- LaP5 (lanthanum pentaphosphide) in P2_1/m: GGA-PBEsol (remark: doubtful: this method may have relaxed the cell to another structure than the given one) theoretical band gap 0.0 eV
- RbSbCl3F in P2_1/m: r²SCAN magnetic moment 0.0 μB per atom